[PBEsol+DMFT] L10 VPt: electronic specific-heat coefficient γ = 4.666 mJ/(mol K²)
[PBEsol+DMFT] monoclinic TiVSn₂S₈ [P2/m]: electronic specific-heat coefficient γ = 32.38 mJ/(mol K²)